DFT results

LiO2Sc in I41/amd was studied in a calculation of effective masses (r2SCAN on HSE06's structure, without spin-orbit coupling), where its mean hole mass in r2SCAN equals 1.55 mₑ, its density-of-states mass of the electrons equals 0.89 mₑ, its electron mass in the lightest direction equals 0.56 mₑ, its electron mass in the heaviest direction equals 2.33 mₑ, its electrons' distance to the next band at their edge equals 1.22 eV and its density-of-states mass of the holes equals 5.56 mₑ.
Within a calculation of effective masses (r2SCAN on HSE06's structure, without spin-orbit coupling), Ba2O4Ti in I4/mmm is found to have a mean hole mass in r2SCAN of 1.45 mₑ, a density-of-states mass of the electrons of 2.03 mₑ, an electron mass in the lightest direction of 0.49 mₑ, an electrons' distance to the next band at their edge of 0.97 eV, a density-of-states mass of the holes of 3.66 mₑ and a hole mass in the lightest direction of 1.00 mₑ.
LiN3Si2 in Cmc21 was studied in a calculation of effective masses (r2SCAN on HSE06's structure, without spin-orbit coupling), where its mean hole mass in r2SCAN equals 1.97 mₑ, its density-of-states mass of the electrons equals 0.99 mₑ, its electron mass in the lightest direction equals 0.42 mₑ, its electron mass in the heaviest direction equals 1.70 mₑ, its electrons' distance to the next band at their edge equals 0.13 eV and its density-of-states mass of the holes equals 5.81 mₑ.